First-principles data

Q: What does r²SCAN+rVV10 give for monoclinic C6H4ClN3O4 (P21)?
A: The energy of the nonpolar reference structure relative to the polar phase is 261 meV/atom.